crystal, symmetry, system, method, remark, result
Ta2NbAu, P4/mmm, -, PET-MAD-S 1.6 (machine-learned potential), -, lowest zone-center optical phonon frequency (negative if imaginary) 100.9 cm⁻¹
Ba2SrHf2O7, I4/mmm, electrons, r2SCAN+SOC, -, largest ratio of power factor to scattering time at 300 K 10 ×10¹⁰ W/(m K² s); largest ratio of power factor to scattering time at 600 K 24 ×10¹⁰ W/(m K² s); largest ratio of power factor to scattering time at 900 K 38 ×10¹⁰ W/(m K² s)
Ti6ON, P-31c, (11-23) slab, r2SCAN, -, surface energy 2.2 J m⁻²
Rb2CmF6, P-62m, -, r2SCAN, -, volume per atom 16 Å³/atom
Ni2GaSi, P21/m, "(011) slab, ISPIN = 1", PBEsol, -, surface energy 1.6 J m⁻²
HgGeS, Imm2, -, HSE06, -, theoretical Eg (direct) 0.45 eV
In0.25Dy0.75TaO4, P2/c, random substitutional alloy, r2SCAN, -, mean In–O NN distance 2.20 Å; mean Dy–O NN distance 2.29 Å
Ba2SrBN3, P4/mmm, -, r2SCAN, has imaginary modes; without LO-TO splitting, maximum zone-center phonon frequency (no LO-TO splitting) 1674 cm⁻¹
Ni2AlSi2, P-3m1, -, r2SCAN, -, B0 170 GPa
Mg2Y3Al, P-3m1, -, WC, -, volume per atom 25 Å³/atom
HfFePt2, P4/mmm, -, r2SCAN, -, hafnium site moment -0.29 μB; iron site moment 2.67 μB; platinum site moment 0.05 μB
K4InNp3Se8, R-3m, -, r2SCAN+rVV10, -, electric field gradient Vzz at In -0.49 ×10²¹ V/m²; In quadrupolar asymmetry parameter ηQ 0.00; In quadrupolar coupling constant CQ (absolute value) 9.08 MHz; highest nuclear quadrupole resonance frequency of indium 1.51 MHz